DFT results

Q: What does r2SCAN+D3(BJ) give for C40 vanadium disilicide (space group P6222, hexagonal)?
A: The cell volume is 110.4 Å³, the number of atoms in the cell is 9 and the volume per atom is 12.26 Å³.

Q: What does r2SCAN give for RbSi2O4(OH) (space group Pna21)?
A: The cell volume is 510.1 Å³ and the number of formula units Z is 4.

Q: What does PBEsol give for Al5 Cu2 Ni2 Rh1 (space group P4mm, tetragonal)?
A: The cell volume (10 atoms) is 124.7 Å³.

Task: estimate the PBEsol result for disilicon carbide (Si2C) (space group P2/m, monoclinic).
Answer: cell volume (12 atoms) 152.8 Å³